First-principles data

## ordered W0.5Mo0.5S2(010) surface (space group Amm2, No. 38), 2 S termination above WMo
r²SCAN+rVV10 results
E_surf: 0.18 J m⁻²